Calculated properties

ZrS2 on WSeS was studied in HSE06 with r2SCAN's spin-orbit shift, where its computed lower sheet's gap equals 1.90 eV and its computed upper sheet's gap equals 1.98 eV.
Within HSE06 with r2SCAN's spin-orbit shift, the PtSTe/MoₓW₁₋ₓSe₂ (x = 0.5) vdW heterojunction is found to have a computed lower sheet's gap of 1.76 eV and a computed upper sheet's gap of 1.23 eV.